First-principles data

| crystal | symmetry | method | result |
|---|---|---|---|
| monoclinic SnCr3O8 | P2 | PET-OMat-S (machine-learned potential) | volume of the conventional unit cell 126.8 Å³; number of formula units Z 1 |
| tetragonal InCuSiTe4 | I-4 | SevenNet-0 (machine-learned potential) | volume of the conventional unit cell 444.5 Å³; number of atoms in the cell 14 |
| NaAlPH | P63mc | r²SCAN+rVV10 | volume of the conventional unit cell (8 atoms) 137.0 Å³; volume per atom 17.12 Å³ |
| rhombohedral SnSeHBr | R3m | r²SCAN+rVV10 | volume of the conventional unit cell (hexagonal axes) 238.8 Å³; number of formula units Z 3 |